With r2SCAN+rVV10, we obtain for Cs2TlLaO4 [I-4] a Tl-site Vzz of 22.3 ×10²¹ V/m², a quadrupole asymmetry parameter for thallium of 0.00, a La-site Vzz of 12.0 ×10²¹ V/m², a quadrupole asymmetry parameter for lanthanum of 0.00, a La NQCC (absolute value) of 59.7 MHz and a La NQR frequency ν_NQR (highest line) of 12.8 MHz.
With r2SCAN+U, we obtain for Bi2CoGaO6 [Cm] a Bi-site Vzz of -34.5 ×10²¹ V/m², a quadrupole asymmetry parameter for bismuth of 0.37, a Bi NQCC (absolute value) of 352 MHz, a Bi NQR frequency ν_NQR (highest line) of 58.0 MHz, a Co-site Vzz of 15.4 ×10²¹ V/m² and a quadrupole asymmetry parameter for cobalt of 0.02.
Calculations on Bi4CoFe3O12 [P1] with r2SCAN+U yield a Co-site Vzz of 15.5 ×10²¹ V/m², a quadrupole asymmetry parameter for cobalt of 0.17, a Co NQCC (absolute value) of 157 MHz and a Co NQR frequency ν_NQR (highest line) of 33.6 MHz.
With r2SCAN, we obtain for SrZnIn [C2/m] a Sr-site Vzz of 2.16 ×10²¹ V/m², a quadrupole asymmetry parameter for strontium of 0.10, a Sr NQCC (absolute value) of 15.9 MHz, a Sr NQR frequency ν_NQR (highest line) of 2.65 MHz, a Zn-site Vzz of 3.46 ×10²¹ V/m² and a quadrupole asymmetry parameter for zinc of 0.22.
Calculations on HfTiNi4Al2 [P-6m2] with r2SCAN yield a Hf-site Vzz of -17.6 ×10²¹ V/m², a quadrupole asymmetry parameter for hafnium of 0.00, a Hf NQCC (absolute value) of 1435 MHz, a Hf NQR frequency ν_NQR (highest line) of 307 MHz, a Ti-site Vzz of -4.66 ×10²¹ V/m² and a quadrupole asymmetry parameter for titanium of 0.00.
Calculations on ordered BaIn0.5Ga0.5 [Amm2] with r2SCAN yield an In-site Vzz of -5.75 ×10²¹ V/m², a quadrupole asymmetry parameter for indium of 0.09, an In NQCC (absolute value) of 107 MHz, an In NQR frequency ν_NQR (highest line) of 17.9 MHz, a Ga-site Vzz of -4.70 ×10²¹ V/m² and a quadrupole asymmetry parameter for gallium of 0.01.
With r2SCAN, we obtain for Fe7GaAl4 [P-3m1] a Ga-site Vzz of 5.13 ×10²¹ V/m², a quadrupole asymmetry parameter for gallium of 0.00, a Ga NQCC (absolute value) of 21.2 MHz and a Ga NQR frequency ν_NQR (highest line) of 10.6 MHz.
Calculations on Ti2Pd6Cu [Fmmm] with r2SCAN yield a Ti-site Vzz of -0.79 ×10²¹ V/m², a quadrupole asymmetry parameter for titanium of 0.02, a Ti NQCC (absolute value) of 4.69 MHz, a Ti NQR frequency ν_NQR (highest line) of 1.00 MHz, a Cu-site Vzz of -2.37 ×10²¹ V/m² and a quadrupole asymmetry parameter for copper of 0.98.
Calculations on MnCo2Sn3 [Cmmm] with r2SCAN yield a Mn-site Vzz of -4.45 ×10²¹ V/m², a quadrupole asymmetry parameter for manganese of 0.60, a Mn NQCC (absolute value) of 35.5 MHz, a Mn NQR frequency ν_NQR (highest line) of 10.0 MHz, a Co-site Vzz of 2.74 ×10²¹ V/m² and a quadrupole asymmetry parameter for cobalt of 0.79.
Calculations on Pd2CuAu2 [C2/m] with r2SCAN yield a Pd-site Vzz of 0.56 ×10²¹ V/m², a Pd NQCC (absolute value) of 8.89 MHz, a Pd NQR frequency ν_NQR (highest line) of 2.66 MHz, a Cu-site Vzz of -1.16 ×10²¹ V/m² and a quadrupole asymmetry parameter for copper of 0.10.
With r2SCAN, we obtain for Co2VGe [P63/mmc] a Co-site Vzz of -2.53 ×10²¹ V/m², a quadrupole asymmetry parameter for cobalt of 0.09, a Co NQCC (absolute value) of 25.7 MHz, a Co NQR frequency ν_NQR (highest line) of 5.50 MHz, a V-site Vzz of -3.65 ×10²¹ V/m² and a quadrupole asymmetry parameter for vanadium of 0.23.
Calculations on Ti4ZnGeN2 [P-6m2] with r2SCAN yield a Zn-site Vzz of -9.31 ×10²¹ V/m², a quadrupole asymmetry parameter for zinc of 0.00, a Zn NQCC (absolute value) of 27.5 MHz, a Zn NQR frequency ν_NQR (highest line) of 8.24 MHz, a Ge-site Vzz of -19.7 ×10²¹ V/m² and a quadrupole asymmetry parameter for germanium of 0.00.
With r2SCAN+rVV10, we obtain for ZrAt2Br [Cmcm] a Zr-site Vzz of -10.7 ×10²¹ V/m², a quadrupole asymmetry parameter for zirconium of 0.30, a Zr NQCC (absolute value) of 45.7 MHz, a Zr NQR frequency ν_NQR (highest line) of 13.5 MHz, an At-site Vzz of 43.6 ×10²¹ V/m² and a quadrupole asymmetry parameter for astatine of 0.88.
With r2SCAN, we obtain for Cu4AuZn8 [I4/mmm] a Cu-site Vzz of -3.96 ×10²¹ V/m², a quadrupole asymmetry parameter for copper of 0.32, a Cu NQCC (absolute value) of 21.1 MHz and a Cu NQR frequency ν_NQR (highest line) of 10.7 MHz.
With r2SCAN, we obtain for Bi6SbO12 [R-3] a Bi-site Vzz of -18.1 ×10²¹ V/m², a quadrupole asymmetry parameter for bismuth of 0.89, a Bi NQCC (absolute value) of 185 MHz, a Bi NQR frequency ν_NQR (highest line) of 28.7 MHz, a Sb-site Vzz of 1.96 ×10²¹ V/m² and a quadrupole asymmetry parameter for antimony of 0.00.
With r2SCAN+U, we obtain for olivine lithium iron arsenate [Pnma] an As-site Vzz of -3.61 ×10²¹ V/m², a quadrupole asymmetry parameter for arsenic of 0.71, an As NQCC (absolute value) of 27.2 MHz and an As NQR frequency ν_NQR (highest line) of 14.7 MHz.
Calculations on NiZrSnSe3 [Cmcm] with r2SCAN+rVV10 yield a Ni-site Vzz of -1.03 ×10²¹ V/m², a quadrupole asymmetry parameter for nickel of 0.25, a Ni NQCC (absolute value) of 4.04 MHz, a Ni NQR frequency ν_NQR (highest line) of 2.04 MHz, a Zr-site Vzz of -4.58 ×10²¹ V/m² and a quadrupole asymmetry parameter for zirconium of 0.24.
With r2SCAN+rVV10, we obtain for Ni5Ga2Te4 [P-3m1] a Ga-site Vzz of 7.20 ×10²¹ V/m², a quadrupole asymmetry parameter for gallium of 0.00, a Ga NQCC (absolute value) of 29.8 MHz and a Ga NQR frequency ν_NQR (highest line) of 14.9 MHz.
With r2SCAN, we obtain for HfGaSi [Cmcm] a Hf-site Vzz of -2.29 ×10²¹ V/m², a quadrupole asymmetry parameter for hafnium of 0.99, a Hf NQCC (absolute value) of 187 MHz, a Hf NQR frequency ν_NQR (highest line) of 35.8 MHz, a Ga-site Vzz of -3.20 ×10²¹ V/m² and a quadrupole asymmetry parameter for gallium of 0.34.
Calculations on Sc3ZnAl3Si2 [P-62m] with r2SCAN yield a Si-site Vzz of -2.13 ×10²¹ V/m² and a quadrupole asymmetry parameter for silicon of 0.00.
With r2SCAN+rVV10, we obtain for AlTa3Te6 [Pnma] an Al-site Vzz of -4.04 ×10²¹ V/m², a quadrupole asymmetry parameter for aluminum of 0.70, an Al NQCC (absolute value) of 14.3 MHz and an Al NQR frequency ν_NQR (highest line) of 3.98 MHz.
With r2SCAN, we obtain for Sr2TmNbO6 [Imm2] a Sr-site Vzz of -1.04 ×10²¹ V/m², a quadrupole asymmetry parameter for strontium of 0.04, a Sr NQCC (absolute value) of 7.64 MHz, a Sr NQR frequency ν_NQR (highest line) of 1.27 MHz, a Nb-site Vzz of 0.37 ×10²¹ V/m² and a quadrupole asymmetry parameter for niobium of 0.19.
With r2SCAN, we obtain for MnRhIr2 [I4/mmm] a Mn-site Vzz of -0.66 ×10²¹ V/m², a quadrupole asymmetry parameter for manganese of 0.00, a Mn NQCC (absolute value) of 5.23 MHz, a Mn NQR frequency ν_NQR (highest line) of 1.57 MHz, a Rh-site Vzz of -1.50 ×10²¹ V/m² and a quadrupole asymmetry parameter for rhodium of 0.00.
With r2SCAN, we obtain for Ca4Ga2Sn5 [P2/m] a Ga-site Vzz of 3.99 ×10²¹ V/m², a quadrupole asymmetry parameter for gallium of 0.36, a Ga NQCC (absolute value) of 16.5 MHz and a Ga NQR frequency ν_NQR (highest line) of 8.41 MHz.